Computed values

r²SCAN gives NiRh2Mo3 (P-6m2) a unit cell volume (6 atoms) of 84.56 Å³ and a volume per atom of 14.09 Å³.
r²SCAN predicts that Ga2CoLa6 (P-62m) has a unit cell volume of 256.1 Å³ and a number of atoms in the cell of 9.
r²SCAN predicts that Sn4In2Mn6Li (Amm2) has a unit cell volume (26 atoms) of 495.8 Å³ and a volume per atom of 19.07 Å³.
GFN1-xTB (tight binding) gives Ge7C (P-43m) a unit cell volume (Z = 1) of 170.0 Å³.
r²SCAN gives Co3V2Si (P63/mmc) a unit cell volume (12 atoms) of 139.1 Å³ and a volume per atom of 11.59 Å³.
r2SCAN+D3(BJ)-ATM gives Pt3Se8 (R-3) a unit cell volume (hexagonal axes, 33 atoms) of 683.6 Å³ and a volume per atom of 20.72 Å³.
r²SCAN predicts that Ga8CoTi2 (P4/mmm) has a unit cell volume of 165.9 Å³, a number of atoms in the cell of 11 and a volume per atom of 15.08 Å³.
r²SCAN gives Sn2Ni3Sb (P6/mmm) a unit cell volume of 102.8 Å³, a number of formula units Z of 1 and a volume per atom of 17.13 Å³.
r²SCAN predicts that SnRb4O4 (P21/c) has a unit cell volume (36 atoms) of 823.7 Å³ and a volume per atom of 22.88 Å³.
LDA gives B2NP (P-6m2) a unit cell volume (Z = 1) of 46.88 Å³.
HSEsol gives AlGa3P4 (Pmn21) a unit cell volume (16 atoms) of 320.2 Å³.
r2SCAN+rVV10 predicts that La2GeBr2 (P-3m1) has a unit cell volume (5 atoms) of 166.4 Å³.
r2SCAN+D3(BJ)-ATM predicts that HfPtSe2Te2 (Cm) has a unit cell volume of 316.1 Å³ and a number of formula units Z of 2.
r2SCAN+U predicts that MnBi3O7 (Pm) has a unit cell volume (22 atoms) of 304.9 Å³.
r²SCAN gives Os2EuP2 (I4/mmm) a unit cell volume of 176.6 Å³ and a number of atoms in the cell of 10.
r2SCAN+rVV10 predicts that VU3K3Se8 (R-3m) has a unit cell volume (hexagonal axes, Z = 3) of 1349 Å³.
rev-vdW-DF2 predicts that Ge4OF6 (R3) has a unit cell volume (hexagonal axes) of 648.6 Å³ and a number of atoms in the cell of 33.
r²SCAN predicts that CaCs2I2Cl2 (I4/mmm) has a unit cell volume of 576.5 Å³, a number of formula units Z of 2 and a volume per atom of 41.18 Å³.
HSE06 gives Ga4PtIr3 (P4/mmm) a unit cell volume of 112.8 Å³ and a number of atoms in the cell of 8.
GGA-PBEsol predicts that Ni9ZnAs2 (P4/mmm) has a unit cell volume (12 atoms) of 131.9 Å³.
HSE06 gives Au2Ag2In (C2/m) a unit cell volume of 183.0 Å³ and a number of atoms in the cell of 10.
rev-vdW-DF2 gives CrNbSe4 (Pmn21) a unit cell volume of 256.3 Å³, a number of atoms in the cell of 12 and a volume per atom of 21.36 Å³.
r2SCAN+U gives NiSbO4 (I41md) a unit cell volume of 254.9 Å³ and a number of formula units Z of 4.
rev-vdW-DF2 gives 1T-HfSe2 (P-3m1) a unit cell volume of 75.28 Å³ and a number of formula units Z of 1.
rev-vdW-DF2 gives Pt2NbSe4Te2 (Cm) a unit cell volume of 418.2 Å³ and a number of formula units Z of 2.
HSEsol gives Mg16Cd7SnSe8S16 (Pm) a unit cell volume of 1168 Å³ and a number of formula units Z of 1.
r²SCAN gives Sc2Se3 (Fddd) a unit cell volume (Z = 16) of 1940 Å³.
r2SCAN+rVV10 predicts that WZrS5 (Pc) has a unit cell volume of 1413 Å³ and a number of atoms in the cell of 70.
r²SCAN gives Tc2MnN3 (P4/mmm) a unit cell volume of 63.30 Å³ and a number of formula units Z of 1.
EAM (force field) predicts that NiAuCuAl (F-43m) has a unit cell volume (16 atoms) of 224.6 Å³ and a volume per atom of 14.04 Å³.
GGA-PBEsol predicts that Ba2HfZrO6 (Fm-3m) has a unit cell volume of 579.6 Å³ and a number of atoms in the cell of 40.
r2SCAN+D3 predicts that CaBr2·6H2O (P321) has a unit cell volume of 220.3 Å³ and a number of atoms in the cell of 21.